Computed values

Q: What does r²SCAN give for ordered MgIn₀.₅Al₀.₅ (P4/mmm, No. 123)?
A: The Vzz(Mg) is 0.08 ×10²¹ V/m², the electric field gradient asymmetry η at the magnesium nucleus is 0.00, the magnitude of the Mg quadrupole coupling constant is 0.381 MHz, the highest nuclear quadrupole resonance frequency of magnesium is 0.114 MHz, the Vzz(In) is -2.93 ×10²¹ V/m² and the electric field gradient asymmetry η at the indium nucleus is 0.00.

Q: What does r2SCAN+rVV10 give for the mercury bromide Hg₄Br (C2/m, No. 12)?
A: The Vzz(Br) is 12.0 ×10²¹ V/m², the electric field gradient asymmetry η at the bromine nucleus is 0.32, the magnitude of the Br quadrupole coupling constant is 89.7 MHz and the highest nuclear quadrupole resonance frequency of bromine is 45.6 MHz.

Task: estimate the r²SCAN result for Sc₃Ir₄Al intermetallic (Pmmm, No. 47).
Answer: Vzz(Al) -0.89 ×10²¹ V/m², electric field gradient asymmetry η at the aluminum nucleus 0.85, magnitude of the Al quadrupole coupling constant 3.16 MHz and highest nuclear quadrupole resonance frequency of aluminum 0.856 MHz

Task: estimate the r²SCAN result for MnPd₃Pt intermetallic (Cmcm, No. 63).
Answer: Vzz(Mn) 2.10 ×10²¹ V/m², electric field gradient asymmetry η at the manganese nucleus 0.04, magnitude of the Mn quadrupole coupling constant 16.8 MHz and highest nuclear quadrupole resonance frequency of manganese 5.02 MHz

Q: What does r²SCAN give for Mg3CuAg2 (P4/mmm)?
A: The Vzz(Cu) is 0.16 ×10²¹ V/m², the electric field gradient asymmetry η at the copper nucleus is 0.00, the magnitude of the Cu quadrupole coupling constant is 0.874 MHz and the highest nuclear quadrupole resonance frequency of copper is 0.437 MHz.

Q: What does r²SCAN give for CsSbPoO₆ (Imma, No. 74)?
A: The Vzz(Cs) is 0.50 ×10²¹ V/m², the electric field gradient asymmetry η at the cesium nucleus is 0.60, the magnitude of the Cs quadrupole coupling constant is 0.042 MHz, the highest nuclear quadrupole resonance frequency of cesium is 0.009 MHz, the Vzz(Sb) is -6.35 ×10²¹ V/m² and the electric field gradient asymmetry η at the antimony nucleus is 0.17.

Q: What does r²SCAN give for the strontium silver germanide SrAg₃Ge (P4/nmm, No. 129)?
A: The Vzz(Sr) is 0.70 ×10²¹ V/m², the electric field gradient asymmetry η at the strontium nucleus is 0.00, the magnitude of the Sr quadrupole coupling constant is 5.19 MHz, the highest nuclear quadrupole resonance frequency of strontium is 0.865 MHz, the Vzz(Ge) is 4.58 ×10²¹ V/m² and the electric field gradient asymmetry η at the germanium nucleus is 0.00.

Q: What does r2SCAN+rVV10 give for RbGeBr2Cl (P4/mmm)?
A: The Vzz(Rb) is -0.26 ×10²¹ V/m², the electric field gradient asymmetry η at the rubidium nucleus is 0.00, the magnitude of the Rb quadrupole coupling constant is 0.825 MHz, the highest nuclear quadrupole resonance frequency of rubidium is 0.412 MHz, the Vzz(Ge) is 1.14 ×10²¹ V/m² and the electric field gradient asymmetry η at the germanium nucleus is 0.00.

Task: estimate the r²SCAN result for CaHfAu₄ intermetallic (P4/mmm, No. 123).
Answer: Vzz(Ca) 0.13 ×10²¹ V/m², electric field gradient asymmetry η at the calcium nucleus 0.00, magnitude of the Ca quadrupole coupling constant 0.124 MHz, highest nuclear quadrupole resonance frequency of calcium 0.027 MHz, Vzz(Hf) -5.01 ×10²¹ V/m² and electric field gradient asymmetry η at the hafnium nucleus 0.00

Q: What does r2SCAN+rVV10 give for C8H10N6O2 (P21/c)?
A: The Vzz(O) is -13.7 ×10²¹ V/m², the electric field gradient asymmetry η at the oxygen nucleus is 0.55, the magnitude of the O quadrupole coupling constant is 8.48 MHz and the highest nuclear quadrupole resonance frequency of oxygen is 2.42 MHz.

Q: What does r²SCAN give for CaPdCd₂ intermetallic (Pnma, No. 62)?
A: The Vzz(Ca) is 2.79 ×10²¹ V/m², the electric field gradient asymmetry η at the calcium nucleus is 0.80, the magnitude of the Ca quadrupole coupling constant is 2.76 MHz, the highest nuclear quadrupole resonance frequency of calcium is 0.550 MHz, the Vzz(Pd) is 8.47 ×10²¹ V/m² and the electric field gradient asymmetry η at the palladium nucleus is 0.29.

Task: estimate the r²SCAN result for ZrCo2GaAl4 (I4/mmm).
Answer: Vzz(Zr) 1.22 ×10²¹ V/m², electric field gradient asymmetry η at the zirconium nucleus 0.00, magnitude of the Zr quadrupole coupling constant 5.20 MHz, highest nuclear quadrupole resonance frequency of zirconium 1.56 MHz, Vzz(Co) -2.94 ×10²¹ V/m² and electric field gradient asymmetry η at the cobalt nucleus 0.00